Simulation summary

compound	space group	method	result
MnZnF4	P21/c	r2SCAN+U	conventional cell volume 270.0 Å³; number of atoms in the cell 24
Cd3Au3Tb	Fmm2	DFT (r2SCAN)	unit cell volume (Z = 4) 568.4 Å³; volume per atom 20.30 Å³
Ba6Si	P21/m	DFT (r2SCAN)	unit cell volume 1546 Å³; number of atoms in the cell 28
GaAlHf6N2	Amm2	DFT (PBEsol)	unit cell volume 322.9 Å³; number of formula units Z 2
HZn2PSe5	P-1	DFT (r2SCAN)	unit-cell volume 456.9 Å³; number of atoms in the cell 18; volume per atom 25.38 Å³
NaCaLuF6	P3	hybrid DFT (HSE06)	conventional cell volume 109.0 Å³; number of formula units Z 1
CuNi6Al	P4/mmm	DFT (r2SCAN)	unit cell volume (8 atoms) 86.75 Å³; volume per atom 10.84 Å³
Al5Ir	P4/mmm	DFT (PBEsol)	unit cell volume (6 atoms) 92.66 Å³
GaAlN2	P4/mmm	DFT (PBEsol)	unit cell volume 35.50 Å³; number of formula units Z 1
TaMg2N3	Cc	DFT (r2SCAN)	cell volume V 249.6 Å³; number of formula units Z 4; volume per atom 10.40 Å³
Mg2LaNi	Cmcm	PET-OMat-S (machine-learned potential)	conventional cell volume (Z = 4) 356.3 Å³; volume per atom 22.27 Å³
Bi2CsBr7	Pnma	HSEsol	cell volume (Z = 4) 1423 Å³
AuTi3Sb5	P4/mbm	r2SCAN+rVV10	volume of the unit cell 758.2 Å³; number of atoms in the cell 36
NaBiTi2O6	P4mm	r2SCAN+D3(BJ)-ATM	unit-cell volume (10 atoms) 123.6 Å³
lithium tetraiodoaluminate	Pban	PBE+D3(BJ)	volume of the conventional unit cell (12 atoms) 444.7 Å³
Zr4MgN5	I4/m	DFT (r2SCAN)	unit-cell volume 235.0 Å³; number of formula units Z 2
Pd2CaP2	I4/mmm	PET-OMat-S (machine-learned potential)	unit cell volume (Z = 2) 169.8 Å³
GaCo3	P63/mmc	DFT (r2SCAN)	volume of the unit cell (8 atoms) 91.04 Å³
MgTiO3	P4mm	DFT (LDA)	cell volume V (5 atoms) 58.58 Å³
SrCaTi2O6	Fm-3m	DFT (PBEsol)	volume of the unit cell 464.0 Å³; number of atoms in the cell 40
PaOI2	R3m	r2SCAN+rVV10	conventional cell volume (hexagonal axes, 12 atoms) 325.3 Å³
Pb3Sn2Si3	Cmm2	DFT (r2SCAN)	cell volume 495.4 Å³; number of formula units Z 2
TiZrSi2	Pmmm	DFT (PBEsol)	cell volume V (4 atoms) 63.28 Å³
KNCO	R3m	r2SCAN+rVV10	unit-cell volume (hexagonal axes, Z = 3) 230.3 Å³; volume per atom 19.19 Å³
Zn2Ba2SiGe	P-6m2	DFT (LDA)	unit cell volume (6 atoms) 152.8 Å³
Ho10In3Bi3	P-62m	r2SCAN+rVV10	unit-cell volume 447.7 Å³; number of atoms in the cell 16
half-Heusler NiScSb	-	r2SCAN+rVV10	unit cell volume 222.5 Å³; number of formula units Z 4; volume per atom 18.54 Å³
Al9RuAgIr	P4mm	DFT (PBEsol)	conventional cell volume 178.3 Å³; number of atoms in the cell 12; volume per atom 14.86 Å³
BPO4	C2	MACE-MPA-0 (machine-learned potential)	unit cell volume (Z = 6) 415.1 Å³; volume per atom 11.53 Å³
SnCd4S3Te2	I4mm	DFT (LDA)	cell volume V (Z = 2) 460.8 Å³
L21 SnPd2Ti	-	SevenNet-l3i5 (machine-learned potential)	unit cell volume (Z = 4) 271.2 Å³
monoclinic gallium(III) sulfide	-	revPBE	cell volume (Z = 4) 478.2 Å³